First-principles data

ScInS3 (Cmc21) by HSE06+D3(BJ) -> unit cell volume 446.6 Å³, number of formula units Z 4
PdTe2 (P-3m1) by HSE06 hybrid DFT -> volume of the conventional unit cell 73.17 Å³, number of formula units Z 1
Sr2MoWO6 (P-1) by MACE-MPA-0 (machine-learned potential) -> conventional cell volume 135.8 Å³, number of atoms in the cell 10, volume per atom 13.58 Å³
Sr₂PdSn (Amm2, no. 38) by r2SCAN meta-GGA -> cell volume (Z = 2) 257.6 Å³
NbRh₂ (Cmmm, no. 65) by DFT (PBEsol) -> unit-cell volume 175.9 Å³, number of atoms in the cell 12
Sn2Ge2S3Se5 (Pm) by r²SCAN+rVV10 -> conventional cell volume 283.6 Å³, number of formula units Z 1, volume per atom 23.64 Å³
ScW₂Re₂B₅ (Cmcm, no. 63) by r2SCAN meta-GGA -> conventional cell volume (40 atoms) 417.2 Å³
TlCeCuSe₃ (Cmcm, no. 63) by r²SCAN+rVV10 -> cell volume (Z = 4) 624.5 Å³
In2Al4N3As3 (P3m1) by r2SCAN meta-GGA -> conventional cell volume 213.3 Å³, number of formula units Z 1
Sn₂C (P3̄m1, no. 164) by PET-OMAD-S (machine-learned potential) -> unit cell volume (6 atoms) 133.5 Å³, volume per atom 22.25 Å³
Zr₂TaC₂ (C2/m, no. 12) by r2SCAN meta-GGA -> volume of the unit cell 295.0 Å³, number of atoms in the cell 20
MgZr2Ti (P4/mmm) by r²SCAN-L -> unit-cell volume (Z = 1) 85.71 Å³
Ca₃Pd₂Ag (P4/mmm, no. 123) by DFT (PBEsol) -> conventional cell volume 131.7 Å³, number of formula units Z 1
3R-MoSe2 (R3m) by CHGNet 0.3.0+D3(BJ) (machine-learned potential) -> cell volume (hexagonal axes) 178.3 Å³, number of atoms in the cell 9, volume per atom 19.81 Å³
PbSnSTe (R3m, no. 160) by DFT (PBEsol) -> conventional cell volume (hexagonal axes, 12 atoms) 338.4 Å³
TlCu₂AsBr₆ (R3̄, no. 148) by r²SCAN+rVV10 -> volume of the conventional unit cell (hexagonal axes, 30 atoms) 894.3 Å³, volume per atom 29.81 Å³
Hf3Rh4Ge4 (Immm) by r2SCAN meta-GGA -> unit cell volume (22 atoms) 357.5 Å³, volume per atom 16.25 Å³
MnRh₂Al (P4/mmm, no. 123) by DFT (PBEsol) -> unit-cell volume 52.89 Å³, number of formula units Z 1
Mg₅S₄Se (I4̄m2, no. 119) by DFT-LDA -> unit-cell volume 461.5 Å³, number of formula units Z 2
LiSr₂₃Zr₄O₃₂ (Cm, no. 8) by PBE0 -> cell volume 2070 Å³, number of atoms in the cell 120
KPbP (P6₃mc, no. 186) by DFT (PBEsol) -> volume of the conventional unit cell (Z = 2) 183.6 Å³, volume per atom 30.60 Å³
Al₅P₂As₃ (R3m, no. 160) by SevenNet-l3i5 (machine-learned potential) -> volume of the unit cell (hexagonal axes) 668.6 Å³, number of formula units Z 3
LaPdAs (F4̄3m, no. 216) by PET-OMat-S (machine-learned potential) -> cell volume V (12 atoms) 292.0 Å³
Rh₁₅B₁₆IO₄₈ (P1̄, no. 2) by B3LYP -> cell volume V (80 atoms) 756.0 Å³, volume per atom 9.450 Å³